Computed values

formula & symmetry & system & theory & result \\
\hline
LaTeF & P-6m2 & - & r2SCAN & field gradient Vzz (F) -5.31 ×10²¹ V/m²; field gradient's asymmetry (F) 0.00 \\
Zr2CoSi & Amm2 & - & r2SCAN & magnetic moment 0.00 μB per atom \\
Al$_{12}$Si & Im-3 & - & r2SCAN & field gradient Vzz (Al) 0.30 ×10²¹ V/m²; field gradient's asymmetry (Al) 0.68; quadrupole coupling size (Al) 1.08 MHz; highest NQR line (Al) 0.302 MHz; field gradient Vzz (Si) 0.00 ×10²¹ V/m² \\
Pd$_{3}$Be & Cmcm & (0 0 1) facet, top layer Pd, then PdBe & r2SCAN & work function 4.46 eV \\
InSbS$_{3}$ & Pnma & (1 0 2) facet, top layer S, then InSbS & r2SCAN+rVV10 & surface energy 0.37 J/m² \\
Ni(C$_{2}$H$_{8}$N$_{2}$)(C$_{2}$O$_{4}$) & C2/m & - & r2SCAN+rVV10 & mean on site force constant (N) 769 N/m; mean on site force constant (H) 254 N/m; mean on site force constant (Ni) 220 N/m; mean on site force constant (C) 851 N/m; mean on site force constant (O) 427 N/m \\
HfZr & P-6m2 & +2% biaxial strain in the (0001) plane & r2SCAN & lowest optical phonon at the zone centre (negative if imaginary) 97.09 cm⁻¹ \\
SrCa$_{2}$GeN & P4/mmm & - & r2SCAN & permittivity at 633 nm (ε1) 4.1; permittivity at 633 nm (ε2) 1.5 \\
CsOH·3H2O & P21/c & - & r2SCAN+rVV10 & distance to the next valence band 0.00 eV \\
C6H10Br4FeN2 & P21/m & - & r2SCAN+rVV10 & energy above hull 163 meV/atom; cohesive energy 4.18 eV/atom; density 2.66 g/cm³ \\
KBaPuO$_{4}$ & I4mm & - & r2SCAN & hole mass (in the ab plane) 3.0 m_e; hole mass (along c) 27 m_e \\
TiMnIrZn & F-43m & - & r2SCAN & sizes of spin moments (with spin-orbit coupling, Ti) 0.33 μB; sizes of spin moments (with spin-orbit coupling, Mn) 3.81 μB; sizes of spin moments (with spin-orbit coupling, Ir) 0.28 μB; net spin moment (with spin-orbit coupling) 3.70 μB per formula unit \\